1. Ta4Nb3Te14 in P3: r²SCAN+rVV10 volume of the unit cell (Z = 1) 579.2 Å³
2. HfZrTi2O8 in C2/m, no. 12: DFT (PBEsol) unit cell volume 274.5 Å³, number of formula units Z 2
3. VSbO5 in C2/c, no. 15: r²SCAN+U conventional cell volume 385.3 Å³, number of formula units Z 4
4. MoSSe in P-6m2, no. 187: PBE+D3(BJ) volume of the conventional unit cell 110.7 Å³, number of atoms in the cell 6, volume per atom 18.44 Å³
5. Be3B2N4 in P63/mmc, no. 194: DFT (r2SCAN) unit cell volume 115.0 Å³, number of atoms in the cell 18
6. AgInTe2 in C2/m, no. 12: DFT (PBEsol) cell volume V 208.4 Å³, number of formula units Z 2
7. Cu2ZnSnSe4 in Fmm2, no. 42: DFT (r2SCAN) volume of the unit cell 739.9 Å³, number of formula units Z 4
8. CaPt(CN)2 in Immm, no. 71: DFT (r2SCAN) unit cell volume 204.5 Å³, number of formula units Z 2
9. Sc3Cu2Si4 in C2/m, no. 12: SevenNet-l3i5 (machine-learned potential) conventional cell volume (Z = 2) 288.1 Å³
10. MgHf2In3 in P2/m, no. 10: hybrid DFT (HSE06) conventional cell volume 128.6 Å³, number of atoms in the cell 6
11. karrooite (MgTi2O5) in Cmcm, no. 63: DFT (r2SCAN) cell volume 363.2 Å³, number of atoms in the cell 32
12. defect chalcopyrite MnGa2Se4: PET-OMat-S (machine-learned potential) unit cell volume 361.2 Å³, number of formula units Z 2, volume per atom 25.80 Å³